Calculated properties

DFT-PBEsol gives Sc$_2$Si$_2$O$_7$ in P2$_1$/c, No. 14 a unit cell volume (22 atoms) of 249.4 Å³.
PET-OMat-S (machine-learned potential) predicts that SnCd2Zn3O6 in P3m1 has a unit cell volume of 179.2 Å³ and a number of atoms in the cell of 12.
PBE+U predicts that orthorhombic CrVO4 in Cmcm has a unit cell volume of 295.0 Å³ and a number of formula units Z of 4.
hybrid DFT (HSE06) predicts that Cu$_2$TiF$_6$ in P$\bar{3}$1m, No. 162 has a unit cell volume (9 atoms) of 111.1 Å³.
DFT-PBEsol gives GaAlO$_3$ in Cm, No. 8 (remark: doubtful: it relaxed to a cell whose proportions differ from the given one's by over 8%) a unit cell volume (10 atoms) of 132.6 Å³ and a volume per atom of 13.26 Å³.
DFT (r2SCAN) predicts that Zn3BeS4 in R3m has a unit cell volume (hexagonal axes) of 439.0 Å³ and a number of formula units Z of 3.
DFT-PBE predicts that ZrMoS$_2$ in Pmm2, No. 25 has a unit cell volume of 64.45 Å³ and a number of atoms in the cell of 4.
DFT (r2SCAN) predicts that NiZnAs in F$\bar{4}$3m, No. 216 has a unit cell volume (Z = 4) of 177.0 Å³.
DFT-PBEsol gives tetragonal SrMoO$_4$ a unit cell volume (Z = 4) of 344.5 Å³ and a volume per atom of 14.36 Å³.
DFT (r2SCAN) gives BaSr$_3$Cl$_4$F$_4$ in I4mm, No. 107 a unit cell volume of 548.2 Å³, a number of formula units Z of 2 and a volume per atom of 22.84 Å³.
DFT-PBEsol predicts that Rb$_2$Cu$_2$HfS$_4$ in C222, No. 21 has a unit cell volume (Z = 2) of 419.7 Å³ and a volume per atom of 23.31 Å³.
DFT (r2SCAN) gives TiW$_2$ in P$\bar{3}$m1, No. 164 a unit cell volume of 47.78 Å³, a number of atoms in the cell of 3 and a volume per atom of 15.93 Å³.
DFT (r2SCAN) predicts that Cd$_6$HgS$_7$ in R3m, No. 160 has a unit cell volume (hexagonal axes, 42 atoms) of 1073 Å³ and a volume per atom of 25.56 Å³.
PBEsol+D3(BJ) predicts that ordered Si$_{0.5}$Ge$_{0.5}$O$_2$ in I$\bar{4}$, No. 82 has a unit cell volume (12 atoms) of 177.1 Å³.
DFT-PBE predicts that rock-salt LuS in Fm$\bar{3}$m, No. 225 has a unit cell volume of 156.6 Å³ and a number of atoms in the cell of 8.
r2SCAN+rVV10 predicts that BaPrAuS3 in Cmcm has a unit cell volume (24 atoms) of 604.3 Å³.